We ran DFT (PBE) on cubic La$_{8}$Rh$_{2}$Co$_{3}$ (No. 221) and found that its unit cell volume is 349.3 Å³ and its number of atoms in the cell is 13.